DFT results

Calculations on interstitial Zr in cubic ZrOS with HSE06 yield a (0/+) thermodynamic transition level above the valence band edge of 2.92 eV and a (0/+) thermodynamic transition level below the conduction band edge of 0.62 eV.

Calculations on a missing Zn atom in orthorhombic Zn<sub>7</sub>P<sub>10</sub> (space group No. 43) (Wyckoff position 16b at (0.11, 0.29, 0.67)) with HSE06 (remark: further charges may be stable) yield a (2-/-) thermodynamic transition level above the valence band edge of 0.82 eV and a (2-/-) thermodynamic transition level below the conduction band edge of 1.29 eV.